We ran DFT-r2SCAN on Ca3Pd (Pnma) and found that its mean on-site force constant Φii of Ca is 47 N/m and its mean on-site force constant Φii of Pd is 39 N/m. We ran r2SCAN+rVV10 on LaCuPBr (R-3m) and found that its E_above_hull is 38 meV atom⁻¹, its cohesive energy is 4.73 eV per atom and its ρ is 5.38 g/cm³. When iron(II) tantalate (C2/m) is calculated with DFT-PBEsol, the E_form is -2.37 eV per atom. We ran r2SCAN+rVV10 on Pm6NiBr10 (P-1) and found that its cell volume per atom is 32.4 Å³ per atom.